Within DFT-r2SCAN, a PSeTh(101) slab in #129 (outermost layer Se, subsurface P) is found to have a surface energy per unit area of 0.84 J m-2.
a half-Heusler AuHoPb(110) slab was studied in DFT-r2SCAN, where its surface energy per unit area equals 1.18 J m-2.
a Mg2O5Tl2(21-30) slab in #194 was studied in DFT-r2SCAN, where its surface energy per unit area equals 0.77 J m-2.
Within r2SCAN+U, the (111) surface of NiTa2O6 in P42/mnm is found to have a surface energy per unit area of 1.36 J m-2.
an yttrium titanium tantalum oxide(10-12) slab in #143 was studied in DFT-r2SCAN, where its surface energy per unit area equals 1.17 J m-2.
Within DFT-r2SCAN, a B2Ni2Sr(001) slab in #63 (outermost layer half a plane of Sr, subsurface B) is found to have a surface energy per unit area of 0.95 J m-2.
Within DFT-r2SCAN, the (100) surface of MgMnGe in P4/nmm (ending in MgMnGe over MgMnGe) is found to have a surface energy per unit area of 1.20 J m-2.
a GeSnTh(021) slab in #63 was studied in r2SCAN+rVV10, where its surface energy per unit area equals 1.07 J m-2.
Within DFT-r2SCAN, an As2Mg2Sn7Te8(0001) slab in #166 is found to have a surface energy per unit area of 0.08 J m-2.
Within r2SCAN+rVV10, an Al2BeTe4(102) slab in #38 is found to have a surface energy per unit area of 0.35 J m-2.
Within DFT-r2SCAN, a Cu2RbS3(100) slab in #12 (remark: perhaps lowered by a distortion) is found to have a surface energy per unit area of 0.11 J m-2.
a CCoLu(103) slab in #131 (outermost layer half a plane of Co, subsurface Lu) was studied in DFT-r2SCAN, where its surface energy per unit area equals 2.28 J m-2.
Within DFT-r2SCAN, an Ir2Sb2TaY(103) slab in #122 is found to have a surface energy per unit area of 1.74 J m-2.
The (102) surface of CoSb2 in P21/c was studied in DFT-r2SCAN, where its surface energy per unit area equals 0.74 J m-2.
a S20Zn21(010) slab in #8 was studied in DFT-r2SCAN, where its surface energy per unit area equals 0.48 J m-2.
Within DFT-r2SCAN, the (110) surface of Ni4GeAs in Pnma (no spin) is found to have a surface energy per unit area of 1.11 J m-2.
Within DFT-r2SCAN, a pyrochlore LHO(110) slab in #227 is found to have a surface energy per unit area of 1.42 J m-2.
The (100) surface of BaAl2Te4 in P4/nbm was studied in r2SCAN+rVV10, where its surface energy per unit area equals 0.32 J m-2.
Within r2SCAN+rVV10, a Ge5N2Sr6(012) slab in #59 is found to have a surface energy per unit area of 0.88 J m-2.
Within r2SCAN+rVV10, the (102) surface of chalcopyrite BeSiAs2 in I-42d is found to have a surface energy per unit area of 1.20 J m-2.
Within DFT-r2SCAN, an O5Sc2Ti(110) slab in #63 is found to have a surface energy per unit area of 0.88 J m-2.
Within DFT-r2SCAN, the (210) surface of Zr5Te4 in I4/m is found to have a surface energy per unit area of 0.63 J m-2.
The (31-1) surface of Cs2Mg3SnP4 in Cm was studied in DFT-r2SCAN, where its surface energy per unit area equals 0.40 J m-2.
Within HISS, the (100) surface of ScRu2P2 in I4/mmm (7.9 Å film) (remark: doubtful: it includes the strain energy of another functional's geometry) is found to have a surface energy per unit area of 2.27 J m-2.
a B4Mn3W(012) slab in #6 was studied in DFT-r2SCAN, where its surface energy per unit area equals 2.58 J m-2.
an ordered Mg0.25Cd0.5Zn0.25Se(11-20) slab in #156 (6.3 Å film) was studied in DFT-PBEsol, where its surface energy per unit area equals 0.36 J m-2.
a Ba2Br2HgO2(010) slab in #12 (10.6 Å film) was studied in mBEEF (remark: doubtful: it includes the strain energy of another functional's geometry), where its surface energy per unit area equals 0.44 J m-2.
Within DFT-PBEsol, a Co5FeZr6(010) slab in #65 (13.3 Å film) is found to have a surface energy per unit area of 1.74 J m-2.
Within DFT-r2SCAN, an Ag3AlMg(101) slab in #14 is found to have a surface energy per unit area of 0.92 J m-2.
Within DFT-r2SCAN, the (210) surface of baryte (barium sulphate) (outermost layer O, subsurface O and BaSO2) is found to have a surface energy per unit area of 0.41 J m-2.
Within DFT-HSE06, the (101) surface of VMo4GeSi2 in I4/mcm (4.3 Å film) (remark: doubtful: it includes the strain energy of another functional's geometry) is found to have a surface energy per unit area of 2.15 J m-2.
an Ag6LuS12Sb4Sc(0001) slab in #146 was studied in r2SCAN+rVV10, where its surface energy per unit area equals 0.46 J m-2.